Calculated properties

When cubic La3TlC (Pm-3m) is calculated with r²SCAN, the total spin moment is 0.00 μB per formula unit.
When tetragonal zinc tantalate (ZnTa2O6) (P42/mnm) is calculated with r²SCAN, the total spin moment is 0.00 μB per formula unit.
When orthorhombic Tc3FeAl4 (Pmma) is calculated with r²SCAN, the total spin moment is 0.00 μB per formula unit.
When rhombohedral NbTaCo3Ir (R3m) is calculated with LDA, the total spin moment is 0.00 μB per formula unit.
When tetragonal Ag3SbO4 (P4122) is calculated with HSE, the total spin moment is 0.00 μB per formula unit.
When rhombohedral Sr4Zr2GeSiO12 (R-3) is calculated with r²SCAN, the total spin moment is 0.00 μB per formula unit.
We ran rSCAN on anti-ThCr2Si2-type Er2BiO2 (I4/mmm) (remark: other calculations of this phase find no net moment) and found that its total spin moment is 5.69 μB per formula unit.
When cubic LaScFe4 (F-43m) is calculated with GGA-PBE (remark: another spin order may be lower), the total spin moment is 6.78 μB per formula unit.
We ran r²SCAN+rVV10 on AuGeAs2Te5 (P2/m) and found that its total spin moment is 0.00 μB per formula unit.
When tetragonal Be2Si2C3 (I-4m2) is calculated with HSE, the total spin moment is 0.00 μB per formula unit.
When tetragonal Nb5Se4 (I4/m) is calculated with r²SCAN+rVV10, the total spin moment is 0.00 μB per formula unit.
We ran r²SCAN+rVV10 on monoclinic AsSe2 (C2) and found that its total spin moment is 0.00 μB per formula unit.
When Cs4CuO4 (P-421c) is calculated with r²SCAN (remark: the magnetic order is undecided), the total spin moment is 3.00 μB per formula unit.
We ran r²SCAN on rhombohedral Sn4GeTe4Se (R3m) and found that its total spin moment is 0.00 μB per formula unit.
We ran r²SCAN on cubic LiBaIrF6 (F-43m) and found that its total spin moment is 0.00 μB per formula unit.
When tetragonal Cs2NiF4 (I4/mmm) is calculated with OFR2, the total spin moment is 0.00 μB per formula unit.